First-principles data

- ordered Hf0.5Zr0.5O2 (P2/c): r2SCAN meta-GGA conventional cell volume 148.3 Å³, number of atoms in the cell 12
- Zr2PNO5F6 (I4_1md): r2SCAN meta-GGA cell volume 1361 Å³, number of formula units Z 4
- Ta2CoO7 (P1): r2SCAN+U+rVV10 volume of the conventional unit cell (60 atoms) 783.6 Å³
- AgHf2 (I4/mmm): DFT (PBEsol) (remark: doubtful) unit-cell volume (Z = 2) 119.0 Å³
- Zr3CN2 (P-3m1): DFT (PBEsol) cell volume 72.75 Å³, number of atoms in the cell 6
- ordered Ba0.5Sr0.5S2 (P4/nbm): r2SCAN+rVV10 unit cell volume 304.7 Å³, number of atoms in the cell 12, volume per atom 25.39 Å³
- NiBaSi (Cmce): DFT (PBEsol) unit cell volume 562.3 Å³, number of formula units Z 8
- Cu4RhSc (F-43m): PET-OMAD-S (machine-learned potential) unit cell volume 309.9 Å³, number of atoms in the cell 24, volume per atom 12.91 Å³
- Al3NiCuIrZr3 (P-6): SOGGA volume of the conventional unit cell (9 atoms) 145.9 Å³, volume per atom 16.21 Å³
- VHfSb (I4/mmm): r2SCAN meta-GGA cell volume V 230.0 Å³, number of formula units Z 4, volume per atom 19.17 Å³
- PdHgF6 (R-3): r2SCAN+rVV10 cell volume V (hexagonal axes, 24 atoms) 320.9 Å³, volume per atom 13.37 Å³
- Pt2YB (P6_222): r2SCAN meta-GGA unit cell volume 195.4 Å³, number of atoms in the cell 12
- Co4AlInGaGe (Pmm2): r2SCAN+rVV10 conventional cell volume (8 atoms) 99.22 Å³, volume per atom 12.40 Å³
- Cd6S2Se3Te (P3m1): DFT (PBEsol) volume of the unit cell 336.0 Å³, number of atoms in the cell 12, volume per atom 28.00 Å³
- Ni2Ta3 (I4/mmm): DFT (PBEsol) unit cell volume 148.2 Å³, number of formula units Z 2
- Zn2NiSr3Sb4 (P-1): r2SCAN meta-GGA conventional cell volume (Z = 4) 1132 Å³, volume per atom 28.31 Å³